DFT results

Task: estimate the r2SCAN+rVV10 result for monoclinic KBeCl₃ in C2/m.
Answer: mean Bader charge on potassium atoms 0.88 e, mean Bader charge on beryllium atoms 1.72 e and mean Bader charge on chlorine atoms -0.87 e

Q: What does r2SCAN+rVV10 give for monoclinic MnMo₂Se₄S₂ in Cc?
A: The effective hole mass mh along the reciprocal axis a* is 0.79 m_e, the mh* along c is 0.86 m_e and the effective hole mass parallel to b is 0.92 m_e.

Q: What does HSE06 + spin-orbit coupling give for orthorhombic ZnSiAsP in I2₁2₁2₁?
A: The 900 K thermoelectric power (TEP) without doping is -86 μV K⁻¹.

Task: estimate the r2SCAN+rVV10 result for 1T-VS₂.
Answer: ρ 3.62 g/cm^3, formation energy ΔEcp relative to the most competing phases 27 meV/atom, cohesive energy Ec 4.73 eV per atom and DOS at EF 0.15 per eV per atom

Q: What does r2SCAN+U give for tetragonal Mg₄VO₅ in I4/m (for T = 600 K)?
A: The Λ_median of heat-carrying phonons is 25 nm, the median vg (heat carriers) is 5.4 km/s and the median relaxation time τ of the heat carriers is 4.3 ps.

Task: estimate the DFT-r2SCAN result for Hf2Ti3Ir in P63/mmc.
Answer: volume per atom 18.0 Å³ per atom

Task: estimate the r2SCAN+rVV10 result for tetragonal Ba₂IrInN in P4/mmm.
Answer: bare conduction-electron plasma energy Ep 3.59 eV, minimum Drude plasma frequency over polarization directions 2.90 eV, energy of the lowest plasmon mode 10.36 eV, plasmonic figure of merit −ε′/ε″ at 633 nm 1.1, solar absorptivity of the opaque material 39 % and visible light transmittance of a 10 nm film 51 %

Q: What does DFT-r2SCAN give for tetragonal LaNiRuP₂ in I4̄m2?
A: The saturation magnetization is 0.076 T and the spin polarization of the density of states at the Fermi level is 48 %.

Q: What does r2SCAN+rVV10 give for InGaP₂(100) [zincblende (110)] with an aluminum fluoride (101̄4) overlayer?
A: The work per unit area to separate the interface into two free surfaces is 0.668 J m⁻², the shortest film–substrate distance is 2.04 angstrom and the interface dipole is 1.72 eV.

Q: What does DFT-r2SCAN give for BaPt6B4 in P-3m1?
A: The imaginary part of the interband dielectric function at 0.5 eV is 15, the imaginary part of the interband dielectric function at 0.75 eV is 7.0, the imaginary part of the interband dielectric function at 1 eV is 7.9, the imaginary part of the interband dielectric function at 1.25 eV is 9.9, the imaginary part of the interband dielectric function at 1.5 eV is 14 and the imaginary part of the interband dielectric function at 2 eV is 20.

Task: estimate the r2SCAN + spin-orbit coupling result for MnSn2F6 in C2/c.
Answer: magnetocrystalline anisotropy K 0.046 MJ/m³, MCA energy 0.047 meV per magnetic atom and μ₀M_spin 0.36 T

Task: estimate the r2SCAN+rVV10 result for C3H5N7O7 in Pc.
Answer: 2p orbital population per C atom (occupied states) 2.4, occupied C 2p band center relative to the valence band maximum -5.04 eV, 1s orbital population per H atom (occupied states) 0.5, occupied H 1s band center relative to the valence band maximum -7.43 eV, 2p orbital population per O atom (occupied states) 4.4 and occupied O 2p band center relative to the valence band maximum -3.19 eV